Calculated properties

AlNbSe2I5 (C2/m, #12) was studied in r2SCAN+rVV10, where its unit cell volume (36 atoms) equals 1269 Å³.
Within r2SCAN, La2Pt2Cd (C2/m, #12) is found to have a unit cell volume (10 atoms) of 241.1 Å³.
Within r2SCAN, CoCu2In3 (C2/m, #12) is found to have a unit cell volume (12 atoms) of 190.5 Å³.
Within r2SCAN, Pt3Cu7 (C2/m, #12) is found to have a unit cell volume (Z = 2) of 254.4 Å³.
CoRuV4 (P4/mmm, #123) was studied in SevenNet-0 (machine-learned potential), where its unit cell volume (6 atoms) equals 89.97 Å³ and its volume per atom equals 14.99 Å³.
TiHfC2 (R3m, #160) was studied in rev-vdW-DF2, where its unit cell volume (hexagonal axes, 12 atoms) equals 173.6 Å³.
Within PBEsol, Nb3VC2N2 (R-3m, #166) is found to have a unit cell volume (hexagonal axes) of 246.4 Å³ and a number of formula units Z of 3.
Lu2Pd (I4/mmm) was studied in r2SCAN+rVV10, where its unit cell volume equals 135.6 Å³ and its number of formula units Z equals 2.
CdGaSbSe (R3m, #160) was studied in PBEsol, where its unit cell volume (hexagonal axes) equals 340.5 Å³, its number of atoms in the cell equals 12 and its volume per atom equals 28.38 Å³.
Y2Sc2O (P4/mmm, #123) was studied in r2SCAN+rVV10, where its unit cell volume equals 108.1 Å³, its number of atoms in the cell equals 5 and its volume per atom equals 21.62 Å³.
CrCoF6 (R-3, #148) was studied in PBEsol, where its unit cell volume (hexagonal axes, Z = 3) equals 279.6 Å³.
Within r2SCAN, CaGe4O9 (C2, #5) is found to have a unit cell volume (28 atoms) of 340.7 Å³.
Ga2AsSe (P4/mmm) was studied in r2SCAN, where its unit cell volume equals 77.92 Å³ and its number of atoms in the cell equals 4.
SnPtS2Se2 (C2/m, #12) was studied in HSE06+D3(BJ), where its unit cell volume equals 260.4 Å³ and its number of formula units Z equals 2.
SiSe2 (P-3m1) was studied in HSE06+D3, where its unit cell volume equals 60.42 Å³ and its number of formula units Z equals 1.
Sr2SbAsH2 (Pm) was studied in PBEsol, where its unit cell volume equals 139.5 Å³, its number of formula units Z equals 1 and its volume per atom equals 23.25 Å³.